compound  space group  method  remark  result
Nd3SiN  Pm-3m  HSE06  doubtful: the cell isn't fully relaxed  cell volume V 124.2 Å³; number of atoms in the cell 5
Ti₃Co₂₀B₆  Fm3̄m  PBEsol  -  unit cell volume (Z = 4) 1109 Å³
NbMo  I4₁/amd  LDA  -  unit cell volume (16 atoms) 255.4 Å³
Al₄PSb₃  Pmm2  r²SCAN  -  unit-cell volume 215.9 Å³; number of formula units Z 1
Zr₂VSi₂  P4/mbm  PET-OMAD-S (machine-learned potential)  -  cell volume V 165.4 Å³; number of formula units Z 2
Sc2InGaS6  R3  PBEsol  -  unit cell volume (hexagonal axes, 30 atoms) 609.5 Å³; volume per atom 20.32 Å³
Mo₄ReP₅  Amm2  r²SCAN  -  cell volume (20 atoms) 286.4 Å³; volume per atom 14.32 Å³
rock-salt GeS  Fm3̄m  r²SCAN  -  cell volume V 157.0 Å³; number of atoms in the cell 8
In₄Ta₂O₁₁  P1̄  PBEsol  -  conventional cell volume (34 atoms) 425.7 Å³
TaVFe₂SnSb  P4̄m2  r²SCAN  -  volume of the unit cell 105.2 Å³; number of atoms in the cell 6
SnZnO₂  P2₁/m  r²SCAN+D3(BJ)  -  unit cell volume 117.7 Å³; number of formula units Z 2; volume per atom 14.71 Å³
La₈CoIrAu₂  P2/m  r²SCAN  -  unit-cell volume (12 atoms) 380.8 Å³; volume per atom 31.73 Å³
CsLaS₂  R3̄m  PBEsol  -  cell volume V (hexagonal axes) 377.7 Å³; number of formula units Z 3
CaInP  P3m1  N12  -  cell volume V (Z = 1) 74.79 Å³
Hf₂SnO₆  P3̄1m  HSE06  -  unit-cell volume (9 atoms) 109.1 Å³
NaInAs  C2/m  PET-MAD-S 1.6 (machine-learned potential)  -  cell volume V (12 atoms) 300.0 Å³